Simulation summary

| formula | space group | system | method | remark | result |
|---|---|---|---|---|---|
| Cu1 Lu1 O3 | Pnma, no. 62 | at T = 300 K | DFT-r2SCAN | - | lattice thermal conductivity along the a axis within a single 100 nm grain 3.3 W/(m·K); κ_L ∥ b (within one 100 nm grain) 7.5 W/(m·K); grain-interior phonon thermal conductivity parallel to c at 100 nm grain size 4.2 W/(m·K) |
| Ba1 Hf1 O8 P2 | P-3, no. 147 | at T = 300 K | DFT-r2SCAN | - | lattice thermal conductivity along the a axis within a single 100 nm grain 1.4 W/(m·K); κ_L ∥ b (within one 100 nm grain) 1.4 W/(m·K) |
| Cu2 Fe1 Se4 Si1 | I-42m, no. 121 | at T = 600 K | DFT-r2SCAN | - | lattice thermal conductivity along the a axis within a single 100 nm grain 1.7 W/(m·K); κ_L ∥ b (within one 100 nm grain) 1.7 W/(m·K); grain-interior phonon thermal conductivity parallel to c at 100 nm grain size 1.4 W/(m·K) |
| ilmenite-type calcium stannate | - | at T = 300 K | DFT-r2SCAN | - | lattice thermal conductivity along the a axis within a single 100 nm grain 7.6 W/(m·K); κ_L ∥ b (within one 100 nm grain) 7.6 W/(m·K); grain-interior phonon thermal conductivity parallel to c at 100 nm grain size 5.2 W/(m·K) |
| o-LuFeO₃ | - | at T = 600 K | r2SCAN+U | - | lattice thermal conductivity along the a axis within a single 100 nm grain 2.1 W/(m·K); κ_L ∥ b (within one 100 nm grain) 2.0 W/(m·K); grain-interior phonon thermal conductivity parallel to c at 100 nm grain size 2.1 W/(m·K) |
| Cr1 F4 Sr1 | I4/mcm, no. 140 | at T = 300 K | r2SCAN+U | - | lattice thermal conductivity along the a axis within a single 100 nm grain 2.7 W/(m·K); κ_L ∥ b (within one 100 nm grain) 2.7 W/(m·K); grain-interior phonon thermal conductivity parallel to c at 100 nm grain size 2.9 W/(m·K) |
| Pd2SnO6 | C2/m | at 300 K | r2SCAN+rVV10 | - | lattice thermal conductivity along the a axis within a single 100 nm grain 15 W/(m·K); κ_L ∥ b (within one 100 nm grain) 45 W/(m·K); grain-interior phonon thermal conductivity parallel to c at 100 nm grain size 13 W/(m·K) |
| FeSeS | Pmn21 | at 600 K | DFT-r2SCAN | - | lattice thermal conductivity along the a axis within a single 100 nm grain 12 W/(m·K); κ_L ∥ b (within one 100 nm grain) 7.6 W/(m·K); grain-interior phonon thermal conductivity parallel to c at 100 nm grain size 8.2 W/(m·K) |
| Ba4 I2 Se1 Te1 | P2/m, no. 10 | at T = 300 K | r2SCAN+rVV10 | metallic, and in good metals electrons carry most of the heat; the lattice part leaves out scattering by electrons, so may be too high | lattice thermal conductivity along the a axis within a single 100 nm grain 4.4 W/(m·K); κ_L ∥ b (within one 100 nm grain) 4.6 W/(m·K); grain-interior phonon thermal conductivity parallel to c at 100 nm grain size 4.0 W/(m·K) |
| Ag1 Ga1 Ge1 Se4 | I-4, no. 82 | at T = 600 K | r2SCAN+rVV10 | - | lattice thermal conductivity along the a axis within a single 100 nm grain 0.80 W/(m·K); κ_L ∥ b (within one 100 nm grain) 0.80 W/(m·K); grain-interior phonon thermal conductivity parallel to c at 100 nm grain size 0.85 W/(m·K) |
| CaGe(PO4)2 | C2/c | at 600 K | DFT-r2SCAN | - | lattice thermal conductivity along the a axis within a single 100 nm grain 1.6 W/(m·K); κ_L ∥ b (within one 100 nm grain) 2.9 W/(m·K); grain-interior phonon thermal conductivity parallel to c at 100 nm grain size 2.0 W/(m·K) |
| La6IrO12 | R-3 | at 300 K | DFT-r2SCAN | - | lattice thermal conductivity along the a axis within a single 100 nm grain 2.6 W/(m·K); κ_L ∥ b (within one 100 nm grain) 2.6 W/(m·K); grain-interior phonon thermal conductivity parallel to c at 100 nm grain size 3.0 W/(m·K) |
| Mg2 N4 W1 Zn1 | I-42m, no. 121 | at T = 600 K | DFT-r2SCAN | - | lattice thermal conductivity along the a axis within a single 100 nm grain 10 W/(m·K); κ_L ∥ b (within one 100 nm grain) 10 W/(m·K); grain-interior phonon thermal conductivity parallel to c at 100 nm grain size 7.2 W/(m·K) |
| DyCuS2 | Pnma | at 300 K | DFT-r2SCAN | - | lattice thermal conductivity along the a axis within a single 100 nm grain 1.2 W/(m·K); κ_L ∥ b (within one 100 nm grain) 2.0 W/(m·K); grain-interior phonon thermal conductivity parallel to c at 100 nm grain size 1.2 W/(m·K) |
| CsTe2O6 | R-3m | at 300 K | DFT-r2SCAN | - | lattice thermal conductivity along the a axis within a single 100 nm grain 2.1 W/(m·K); κ_L ∥ b (within one 100 nm grain) 2.1 W/(m·K); grain-interior phonon thermal conductivity parallel to c at 100 nm grain size 1.9 W/(m·K) |
| Ca2 O6 Sc1 Ta1 | P2₁/c, no. 14 | at T = 300 K | DFT-r2SCAN | - | lattice thermal conductivity along the a axis within a single 100 nm grain 3.7 W/(m·K); κ_L ∥ b (within one 100 nm grain) 3.4 W/(m·K); grain-interior phonon thermal conductivity parallel to c at 100 nm grain size 3.8 W/(m·K) |
| Al1 Cr1 O6 Sb1 | P4₂nm, no. 102 | at T = 600 K | r2SCAN+U | - | lattice thermal conductivity along the a axis within a single 100 nm grain 6.2 W/(m·K); κ_L ∥ b (within one 100 nm grain) 6.2 W/(m·K); grain-interior phonon thermal conductivity parallel to c at 100 nm grain size 6.0 W/(m·K) |
| B2 Mn1 O6 Si1 | R-3, no. 148 | at T = 300 K | r2SCAN+U | - | lattice thermal conductivity along the a axis within a single 100 nm grain 12 W/(m·K); κ_L ∥ b (within one 100 nm grain) 12 W/(m·K); grain-interior phonon thermal conductivity parallel to c at 100 nm grain size 5.6 W/(m·K) |
| Bi1 Cr2 Ga1 S6 | P2₁/m, no. 11 | at T = 300 K | DFT-r2SCAN | - | lattice thermal conductivity along the a axis within a single 100 nm grain 1.2 W/(m·K); κ_L ∥ b (within one 100 nm grain) 10 W/(m·K); grain-interior phonon thermal conductivity parallel to c at 100 nm grain size 1.7 W/(m·K) |
| Cu2InGaSe4 | I-4 | at 300 K | DFT-r2SCAN | - | lattice thermal conductivity along the a axis within a single 100 nm grain 2.6 W/(m·K); κ_L ∥ b (within one 100 nm grain) 2.6 W/(m·K); grain-interior phonon thermal conductivity parallel to c at 100 nm grain size 2.5 W/(m·K) |
| calcium orthotellurate | P2₁/c, no. 14 | at T = 300 K | DFT-r2SCAN | - | lattice thermal conductivity along the a axis within a single 100 nm grain 2.5 W/(m·K); κ_L ∥ b (within one 100 nm grain) 2.7 W/(m·K); grain-interior phonon thermal conductivity parallel to c at 100 nm grain size 2.5 W/(m·K) |
| lanthanum aluminate | Imma, no. 74 | at T = 600 K | DFT-r2SCAN | - | lattice thermal conductivity along the a axis within a single 100 nm grain 5.5 W/(m·K); κ_L ∥ b (within one 100 nm grain) 5.0 W/(m·K); grain-interior phonon thermal conductivity parallel to c at 100 nm grain size 5.2 W/(m·K) |
| Bi2 La1 Li3 | P-3m1, no. 164 | at T = 300 K | DFT-r2SCAN | - | lattice thermal conductivity along the a axis within a single 100 nm grain 2.8 W/(m·K); κ_L ∥ b (within one 100 nm grain) 2.8 W/(m·K); grain-interior phonon thermal conductivity parallel to c at 100 nm grain size 1.9 W/(m·K) |
| Al1 Te2 Y1 | Pm, no. 6 | at T = 600 K | r2SCAN+rVV10 | - | lattice thermal conductivity along the a axis within a single 100 nm grain 1.9 W/(m·K); κ_L ∥ b (within one 100 nm grain) 1.8 W/(m·K); grain-interior phonon thermal conductivity parallel to c at 100 nm grain size 1.2 W/(m·K) |